[LDA] trigonal ordered GaTe0.5S0.5 (P3m1), ordering with P3m1 symmetry, 17% of pairs unlike: formation enthalpy = -0.4 eV per atom
[r²SCAN+U] monoclinic Pu2KO7 (Pm): average Bader volume per K atom = 20.5 Å^3, average Bader volume per Pu atom = 14.4 Å^3, average Bader volume per O atom = 16.9 Å^3
[DD-RSH-CAM] orthorhombic ordered CdTe0.75Se0.25 (Pmm2), Se(Cd), on the 1a site, fractional coordinates 0, 0, 0 (remark: further charges may be stable): (2+/+) level relative to the valence band maximum = 0.19 eV, (2+/+) level's depth below the conduction band minimum = 1.60 eV, (+/0) level relative to the valence band maximum = 0.48 eV, (+/0) level's depth below the conduction band minimum = 1.30 eV, (0/2-) level relative to the valence band maximum = 1.54 eV, (0/2-) level's depth below the conduction band minimum = 0.24 eV
[r2SCAN] ZnRuTeO6 (P42nm): B/G ratio = 2.10, longitudinal wave velocity = 7.15 km s⁻¹, transverse wave speed cT = 3.86 km s⁻¹, mean sound speed = 4.31 km s⁻¹, Debye temperature (ΘD) = 578 K, theoretical minimum κL = 1.7 W/m·K
[r²SCAN+rVV10] triclinic Ag2BaGeSe3S (P1): ω_max = 389 1/cm, frequency of the uppermost LO branch as q → 0 = 389 1/cm, phonon band centre = 134 1/cm, Debye temperature from the mean phonon frequency = 257 K, width of the largest phonon bandgap = 83 1/cm, phonon zero-point energy EZP = 24.9 meV atom⁻¹
[r2SCAN] orthorhombic Ta3Si (Pnma): Re(ε) at 633 nm = 5.7, imaginary relative permittivity (2nk) at 633 nm = 24
[r²SCAN+rVV10] triclinic C12H16FNO4 (P-1): main component Vzz of the EFG tensor at N = -3.52 ×10²¹ V/m², EFG asymmetry parameter η at the N site = 0.85, size of the N NMR quadrupolar coupling CQ = 1.74 MHz, highest NQR transition frequency for N = 1.68 MHz, main component Vzz of the EFG tensor at F = 27.6 ×10²¹ V/m², EFG asymmetry parameter η at the F site = 0.14
[PET-MAD-S 1.6+D3(BJ) (machine-learned potential)] hexagonal LaFBr2 (P6_3/mmc), +1.5% strain along [11-20], no Poisson relaxation: lowest q = 0 optical phonon frequency ν_opt (minus sign if imaginary) = 18.55 1/cm
[r2SCAN] tetragonal Au5Ag4Pd (P4/mmm): intraband plasma frequency = 7.40 eV, rms Fermi velocity ⟨v_F²⟩^(1/2) = 11.0 ×10⁵ m/s, figure of merit ρ0λ = 10.6 ×10⁻¹⁶ Ω m², smallest intraband plasma frequency = 6.98 eV, largest principal plasma frequency = 7.61 eV, resistivity–mean free path product along the best axis = 9.55 ×10⁻¹⁶ Ω m²
[HSE06 with spin–orbit coupling] rhombohedral AlZnPS (R3m), electrons in the conduction band: S at carrier concentration 1e+18 cm⁻³ and T = 900 K = -626 uV/K, S at carrier concentration 1e+19 cm⁻³ and T = 900 K = -428 uV/K, S at carrier concentration 1e+20 cm⁻³ and T = 900 K = -238 uV/K, S at carrier concentration 1e+21 cm⁻³ and T = 900 K = -93 uV/K
[mBEEF] cubic NbAlBa2O6 (Fm-3m), ε_biax = +1% in the (111) plane (remark: doubtful: the result may have an error that comes from the set-up or the analysis): hole conductivity effective mass (directional harmonic mean) = 1.387 m₀
[r2SCAN] tetragonal Ni4TiMg3 (P4/mmm): formation enthalpy = -0.2 eV per atom